DFT results

According to r²SCAN+rVV10, averaged at 300 K, InSb2S4Cl in C2/m has a mean hole effective mass m_h* of 1.31 m_e.
At the r²SCAN, averaged at 300 K level, Sb₂(AsO₄)(PO₄) in P2₁/m shows a mean hole effective mass m_h* of 1.18 m_e.
According to r²SCAN+rVV10, averaged at 300 K, Li₃CuCl₄ in I4/mmm has a mean hole effective mass m_h* of 0.97 m_e.
According to a calculation of effective masses (r²SCAN on HSE06+D3's structure, without spin-orbit coupling), NaScSe2 in R-3m has a mean hole effective mass m_h* of 0.56 m_e, an electron DOS mass of 1.77 m_e, a minimum directional electron effective mass of 0.55 m_e, a heaviest principal electron mass of 0.96 m_e, a splitting between the lowest and next conduction bands at the conduction band minimum of 1.73 eV and a DOS effective mass m_d* for holes of 1.20 m_e.
At the r²SCAN, averaged at 300 K level, Li2AgSb in F-43m shows a mean hole effective mass m_h* of 0.21 m_e.
According to a calculation of effective masses (r²SCAN on HSE06+D3's structure, without spin-orbit coupling), Cd₂SBr₂ in R3̄m has a mean hole effective mass m_h* of 1.58 m_e, an electron DOS mass of 0.92 m_e, a minimum directional electron effective mass of 0.32 m_e, a heaviest principal electron mass of 0.86 m_e, a splitting between the lowest and next conduction bands at the conduction band minimum of 2.96 eV and a DOS effective mass m_d* for holes of 4.71 m_e.
At the r²SCAN, averaged at 300 K level, GeMoO₄ in I4₁/a shows a mean hole effective mass m_h* of 1.20 m_e.
At the r²SCAN+rVV10, averaged at 300 K level, Mg₂SbI in P3̄m1 shows a mean hole effective mass m_h* of 0.85 m_e.
At the a calculation of effective masses (r²SCAN on HSE06's structure, without spin-orbit coupling) level, ZnInPS in Pmn2₁ shows a mean hole effective mass m_h* of 0.42 m_e, an electron DOS mass of 0.14 m_e, a minimum directional electron effective mass of 0.14 m_e, a heaviest principal electron mass of 0.15 m_e, a splitting between the lowest and next conduction bands at the conduction band minimum of 0.94 eV and a DOS effective mass m_d* for holes of 1.08 m_e.
At the r²SCAN+rVV10, averaged at 300 K level, AgMgScI₆ in R3 shows a mean hole effective mass m_h* of 3.02 m_e.
At the a calculation of effective masses (r²SCAN on HSE06's structure, without spin-orbit coupling) level, zinc metasilicate in R3̄c shows a mean hole effective mass m_h* of 2.15 m_e, an electron DOS mass of 0.35 m_e, a minimum directional electron effective mass of 0.34 m_e, a heaviest principal electron mass of 0.40 m_e, a splitting between the lowest and next conduction bands at the conduction band minimum of 1.52 eV and a DOS effective mass m_d* for holes of 3.50 m_e.
According to r²SCAN+rVV10, averaged at 300 K, caesium hexachloroantimonate in R3̄ has a mean hole effective mass m_h* of 6.50 m_e.
According to r²SCAN, averaged at 300 K, InBO₂ in R3̄c has a mean hole effective mass m_h* of 1.17 m_e.
At the r²SCAN+rVV10, averaged at 300 K level, bismuth(III) bromide in C2/m shows a mean hole effective mass m_h* of 2.05 m_e.
At the r²SCAN+D4, averaged at 300 K level, Hg₂SeBr₂ in I4̄m2 shows a mean hole effective mass m_h* of 0.93 m_e.
According to r²SCAN, averaged at 300 K, Cu₆SnWSe₈ in F4̄3m has a mean hole effective mass m_h* of 0.95 m_e.